According to r2SCAN with HSE06's shift, amorphous Si50Ba33Ti17 oxide (remark: a learned potential made the glass) has a computed optical band gap E_g from the Tauc plot of 4.436 eV and an index of refraction at 633 nm of 1.737. At the r2SCAN with HSE06's shift level, Si₀.₅₂Y₀.₂₉K₀.₁₃Ca₀.₀₆O₁.₆ glass (remark: a learned potential made the glass) shows a computed optical band gap E_g from the Tauc plot of 6.611 eV and an index of refraction at 633 nm of 1.647. According to r2SCAN with HSE06's shift, Al₀.₆₇Ta₀.₃₃O₁.₈₃ glass (remark: a learned potential made the glass) has a computed optical band gap E_g from the Tauc plot of 4.995 eV and an index of refraction at 633 nm of 1.847. At the r2SCAN with HSE06's shift level, amorphous As40S48Se12 (remark: a learned potential made the glass; this method failed a lab check: Tauc gap, between like materials) shows a computed optical band gap E_g from the Tauc plot of 1.99 eV.